Calculated properties

Cr3Mo2O12 [Pbcn], (100) surface, slab: large by the study of adsorption in HSE06 (starting from r2SCAN's structures) => E_ads of OH (HSE06) 1.23 eV